Calculated properties

[r2SCAN] TaNbBe4 in Immm, orthorhombic: volume of the conventional unit cell = 137.8 Å³, number of formula units Z = 2, volume per atom = 11.48 Å³
[r2SCAN] BaAl2Ge2 in Pnma, orthorhombic: cell volume V (20 atoms) = 482.2 Å³
[r2SCAN] K2PF5 in I4mm, tetragonal: volume of the conventional unit cell (Z = 2) = 258.9 Å³
[r2SCAN] SrScCmO4 in Cmc2_1, orthorhombic: volume of the unit cell = 402.4 Å³, number of atoms in the cell = 28
[HSE06+D3(BJ)] V2S5 in P21/m: volume of the conventional unit cell = 267.2 Å³, number of atoms in the cell = 14, volume per atom = 19.08 Å³
[r2SCAN+D3(BJ)] IF in Cmcm: unit cell volume (8 atoms) = 231.1 Å³
[r2SCAN-L] RuAl7 in P4/mmm, tetragonal: cell volume (Z = 1) = 119.3 Å³
[r2SCAN] Ca4Pd2CuAgP4 in Imm2, orthorhombic: unit cell volume = 476.2 Å³, number of formula units Z = 2
[PBE0] rutile MgF2: unit cell volume = 65.77 Å³, number of atoms in the cell = 6
[PBE] GaAs: cell volume V (Z = 4) = 189.9 Å³, volume per atom = 23.73 Å³
[r2SCAN+rVV10] K2CdTe2 in Ibam: unit cell volume (Z = 4) = 748.2 Å³
[r2SCAN] Sr3PbSn2O9 in P-3m1, trigonal: volume of the unit cell (Z = 1) = 210.1 Å³
[r2SCAN] Gd2MgBe2Si2O10 in P21/c: unit-cell volume = 356.7 Å³, number of atoms in the cell = 34
[r2SCAN] HfAl4Si2C6 in P-3m1, trigonal: cell volume V (Z = 1) = 146.6 Å³, volume per atom = 11.28 Å³
[r2SCAN-L] Cs2HfF6 in P-3m1, trigonal: unit cell volume (9 atoms) = 172.5 Å³, volume per atom = 19.16 Å³
[SevenNet-l3i5 (machine-learned potential)] MgPdF4 in Cmmm, orthorhombic (remark: doubtful: it relaxed to a cell whose proportions differ from the given one's by over 8%): cell volume = 157.3 Å³, number of formula units Z = 2